Simulation summary

## Ge2Sb2S5 [Cm]
rev-vdW-DF2 results
cell volume V (Z = 2): 438.7 Å³
volume per atom: 24.37 Å³

## Pt3Sc2Si2 [Pbam]
r2SCAN results
unit-cell volume: 224.4 Å³
number of formula units Z: 2

## GeSc4Te4 [Ibam]
r2SCAN+rVV10 results
unit-cell volume (36 atoms): 934.6 Å³

## silver nickel oxide [C2/m]
r2SCAN+U results
conventional cell volume (24 atoms): 275.0 Å³

## Mg5O6Zn [R32]
PBEsol results
unit cell volume (hexagonal axes, 36 atoms): 399.5 Å³
volume per atom: 11.10 Å³

## KMoO3 [Pm-3m]
HSE06 results
volume of the conventional unit cell: 59.20 Å³
number of atoms in the cell: 5

## Ba6SiGeO10 [I-42m]
SevenNet-0 (machine-learned potential) results
unit cell volume: 637.4 Å³
number of formula units Z: 2

## anti-CdI2-type dititanium monoxide
PBEsol results
unit-cell volume (3 atoms): 35.67 Å³
volume per atom: 11.89 Å³

## S2Sb [C2/m]
rVV10 results
cell volume V (24 atoms): 590.9 Å³
volume per atom: 24.62 Å³

## lanthanum calcium oxoborate [Cm]
r2SCAN results
volume of the conventional unit cell (36 atoms): 465.1 Å³
volume per atom: 12.92 Å³

## SrMgZn [P4/nmm]
LDA results
volume of the conventional unit cell (6 atoms): 152.7 Å³

## GaMg3Pt4 [P4/mmm]
rMS-RPBEl results
volume of the conventional unit cell (Z = 1): 123.2 Å³